First-principles data

Crystal; Space group; Functional; Result
AlGaAgRbS4; C2/c, no. 15; r2SCANh; "conventional cell volume 3085 Å³; number of formula units Z 16; volume per atom 24.10 Å³"
IrGaI6; F222, no. 22; r2SCAN+D4; "conventional cell volume (64 atoms) 2217 Å³; volume per atom 34.64 Å³"
HgCdAs2P2; C2221; r2SCAN+rVV10; "conventional cell volume 558.2 Å³; number of formula units Z 4; volume per atom 23.26 Å³"
rock-salt NaF; Fm-3m; r2SCAN meta-GGA; "conventional cell volume 95.53 Å³; number of formula units Z 4"
Fe3ZnGe2; P6/mmm; r2SCAN meta-GGA; "conventional cell volume 175.7 Å³; number of formula units Z 2"
lithium gallium selenide; Ibam, no. 72; DFT (PBE); conventional cell volume (16 atoms) 421.0 Å³
Al3InN4; Cm, no. 8; DFT-LDA; "conventional cell volume 181.9 Å³; number of formula units Z 2; volume per atom 11.37 Å³"
Mo3Ti3C4; P3m1, no. 156; PET-OMat-S (machine-learned potential); "conventional cell volume 123.4 Å³; number of atoms in the cell 10"
FeCoNi6; Cmcm; r2SCAN meta-GGA; "conventional cell volume 343.4 Å³; number of atoms in the cell 32"
Bi2PoO4Se; P4/mmm, no. 123; r2SCAN meta-GGA; "conventional cell volume 133.4 Å³; number of formula units Z 1; volume per atom 16.68 Å³"
AuMgHo; P-62m, no. 189; r2SCAN meta-GGA; conventional cell volume (Z = 3) 199.1 Å³
VTi3Si4; Pmmm, no. 47; PET-OMat-S (machine-learned potential); "conventional cell volume 113.9 Å³; number of atoms in the cell 8"